MgNiGe3As4 (space group P-1) | r2SCAN+rVV10 | unit cell volume (72 atoms) 1503 Å³
HfZr2N3 (space group Immm) | DFT-PBEsol | unit cell volume 139.8 Å³ | number of formula units Z 2 | volume per atom 11.65 Å³
TiPt5 (space group P2/m) | PET-OMat-S (machine-learned potential) | unit cell volume (6 atoms) 92.64 Å³
BaPdInGa (space group R3m) | DFT (r2SCAN) | unit cell volume (hexagonal axes) 324.1 Å³ | number of formula units Z 3